When Mg3RhIr2Sn3 (P-62m) is calculated with r2SCAN, the density of states at the Fermi level with spin-orbit coupling is 0.41 per eV per atom. We ran r2SCAN+rVV10 on La2Sn3Bi3 (Pmmm) and found that its density of states at the Fermi level with spin-orbit coupling is 0.78 per eV per atom. We ran r2SCAN on Ir2HfAl (#123) and found that its density of states at the Fermi level with spin-orbit coupling is 0.34 per eV per atom and its binding energy per atom relative to free atoms (SOC included) is 6.61 eV per atom. When ZrPdPtAl (#216) is calculated with r2SCAN, the density of states at the Fermi level with spin-orbit coupling is 0.57 per eV per atom. We ran r2SCAN on Cu2Au5Si (#63) and found that its density of states at the Fermi level with spin-orbit coupling is 0.25 per eV per atom. When AmI5 (Cm) is calculated with r2SCAN+rVV10, the density of states at the Fermi level with spin-orbit coupling is 0.71 per eV per atom. When Ba12Pt5As (#12) is calculated with r2SCAN+rVV10, the density of states at the Fermi level with spin-orbit coupling is 0.69 per eV per atom. We ran r2SCAN on Pd8AuAs2 (C2/m) and found that its density of states at the Fermi level with spin-orbit coupling is 0.42 per eV per atom. We ran r2SCAN on CaYIr6B4 (Pmmm) and found that its density of states at the Fermi level with spin-orbit coupling is 0.25 per eV per atom and its binding energy per atom relative to free atoms (SOC included) is 6.45 eV per atom. We ran r2SCAN on Sr5Pd2Au2 (Cmce) and found that its density of states at the Fermi level with spin-orbit coupling is 0.47 per eV per atom. When Rh4Pt3Sn (#12) is calculated with r2SCAN, the density of states at the Fermi level with spin-orbit coupling is 1.26 per eV per atom. We ran r2SCAN on Sc8SbTe3 (Pm) and found that its density of states at the Fermi level with spin-orbit coupling is 0.68 per eV per atom. We ran r2SCAN on Ca6IrZn (#38) and found that its density of states at the Fermi level with spin-orbit coupling is 0.69 per eV per atom and its binding energy per atom relative to free atoms (SOC included) is 2.75 eV per atom. We ran r2SCAN on Ca3Hg2 (#127) and found that its density of states at the Fermi level with spin-orbit coupling is 0.69 per eV per atom. When Sr4Au9Ga13 (#187) is calculated with r2SCAN, the density of states at the Fermi level with spin-orbit coupling is 0.35 per eV per atom. When Mg4Pd3Au (#166) is calculated with r2SCAN, the density of states at the Fermi level with spin-orbit coupling is 0.32 per eV per atom. When Sr3TiTaO7 (#44) is calculated with r2SCAN+U, the density of states at the Fermi level with spin-orbit coupling is 0.11 per eV per atom. When Sr6Au2N (#14) is calculated with r2SCAN, the density of states at the Fermi level with spin-orbit coupling is 0.56 per eV per atom. We ran r2SCAN+U+rVV10 on MnTeF2 (#166) and found that its density of states at the Fermi level with spin-orbit coupling is 0.30 per eV per atom. When RhSnS4 (#10) is calculated with r2SCAN+rVV10, the density of states at the Fermi level with spin-orbit coupling is 0.41 per eV per atom. When Mn5AuS8 (#216) is calculated with r2SCAN, the density of states at the Fermi level with spin-orbit coupling is 0.45 per eV per atom. When BaPt2Cu3 (P6/mmm) is calculated with r2SCAN, the density of states at the Fermi level with spin-orbit coupling is 0.28 per eV per atom. We ran r2SCAN+rVV10 on BaAu2BiAs (P21/m) and found that its density of states at the Fermi level with spin-orbit coupling is 0.27 per eV per atom. When PdPtCuAl (#216) is calculated with r2SCAN, the density of states at the Fermi level with spin-orbit coupling is 0.37 per eV per atom.